Formula  Space group  System  Functional  Remark  Result
Mg2GaPN4  Pmn21, no. 31  Mg vacancy (VMg)  r2SCAN with HSE06 band edges  -  photoluminescence linewidth at 300 K for recombination of a conduction-band electron with the defect in charge state -1 0.59 eV
CaGe(BO3)2  R-3, no. 148  O vacancy (VO)  r2SCAN with HSE06 band edges  -  emission FWHM at 300 K for hole capture in charge state 0 0.97 eV
SrLuCuS3  Cmcm, no. 63  interstitial H (H_i)  r2SCAN with HSE06 band edges  -  emission FWHM at 300 K for hole capture in charge state -1 0.50 eV
Ba3ZnPtO6  R-3c, no. 167  O vacancy (VO)  r2SCAN with HSE06 band edges  further charges may be stable  photoluminescence linewidth at 300 K for recombination of a conduction-band electron with the defect in charge state +1 0.55 eV